Simulation summary

[r2SCAN+rVV10] C2 Nb1 Sc1 (R-3m): shear modulus = 178 GPa, Young's modulus = 428 GPa
[r²SCAN] Eu1 F8 Y2 (Cm): energy above hull = 13 meV/atom, cohesive energy = 5.96 eV/atom, density = 5.48 g/cm³
[r2SCAN+rVV10] Ba1 Cl6 Cs2 Cu2 (C2/m): electrons per atom (filled shells, Cs 5p) = 6.0, band centre from the valence band top (filled shells, Cs 5p) = -8.28 eV, electrons per atom (filled shells, Ba 5p) = 6.0, band centre from the valence band top (filled shells, Ba 5p) = -12.67 eV, electrons per atom (filled shells, Cu 3d) = 9.8, band centre from the valence band top (filled shells, Cu 3d) = -0.76 eV
[HSE06+SOC] KSn(SO4)F (P-1), electrons: highest power factor over relaxation time (300 K) = 18 ×10¹⁰ W/(m K² s), highest power factor over relaxation time (600 K) = 34 ×10¹⁰ W/(m K² s), highest power factor over relaxation time (900 K) = 44 ×10¹⁰ W/(m K² s)
[r2SCAN+U] TlCuAlF6 (C2): calculated least direct gap = 2.63 eV, calculated band gap with spin-orbit coupling = 2.57 eV
[GGA-PBEsol] Mg5Si3 (Fmmm), As substituting for Si (5-fold site), 1 in 12: substitution energy = -0.78 eV
[rev-vdW-DF2] Mo2SnSe6 (Cm), -0.8% biaxial strain in the (001) plane: density of states within about 0.2 eV of the Fermi level = 0.328 states/eV per atom, energy relative to the unstrained cell = 1.009 meV/atom, mean in-plane stress, positive in tension = -0.703 GPa
[GGA-PBEsol] Be2 S3 Se2 Te1 Zn4 (Cm): static dielectric constant = 9.3
[LDA] Ba1 Si2 (P4332) (remark: doubtful: it includes the strain energy of another functional's geometry): formation energy = -0.42 eV/atom; vs observed: Ba1 Si2 (Pnma): formation enthalpy = -36.6 kcal/mol, or -0.529 eV/atom (298 K)
[r2SCAN with HSE06 band edges] interface between TiN and CdS(10-10) (remark: this method failed a lab check: a barrier's change between two contacts on one III–V crystal; this method failed a lab check: a barrier's change between two nitrides or other such compounds on Si or Ge): electron barrier = 0.07 eV, hole barrier = 2.09 eV
[r²SCAN] Ag1 Ga4 Rh1 Y2 (Amm2): field gradient Vzz (Rh) = -4.53 ×10²¹ V/m², field gradient's asymmetry (Rh) = 0.93, field gradient Vzz (Ag) = 4.27 ×10²¹ V/m², field gradient's asymmetry (Ag) = 0.03
[r2SCAN+rVV10 with HSE06 band edges] orthorhombic SrH2(001) with a tetragonal Nb21S8(110) overlayer (remark: this method failed a lab check: a barrier's change between two metals on one substrate): electron barrier = 1.09 eV, hole barrier = 3.12 eV
[HSE] Sr2Sb2O7 weberite: calculated band gap = 3.34 eV; vs observed: band gap = 4.0 eV (weberite)
[GGA-PBEsol] Fe3 Mn2 (Fmmm), pressurized to 3 GPa: lowest optical phonon at the zone centre (negative if imaginary) = -124.5 cm⁻¹
[r2SCAN shifted to the HSE06 gap] Ca2 Ir1 Mg1 O6 (C2/m): refractive index at long wavelengths = 2.49, electronic permittivity = 6.19, refractive index at 589 nm = 3.29, birefringence at long wavelengths = 0.108, birefringence at 589 nm = 0.560, onset of direct absorption at 1 per μm = 2.00 eV
[r²SCAN] Sr5Pt2Ag (I4/mcm): field gradient Vzz (Ag) = -4.92 ×10²¹ V/m², field gradient's asymmetry (Ag) = 0.00